Calculated properties

With GGA-PBEsol, we obtain for Ga$_2$In$_3$Sn$_2$ (C2/m) a unit cell volume of 332.3 Å³ and a number of atoms in the cell of 14.
With MACE-MPA-0 (machine-learned potential), we obtain for Cd$_4$Pb$_2$S$_3$Se$_3$ (P3m1) a unit cell volume (12 atoms) of 374.1 Å³.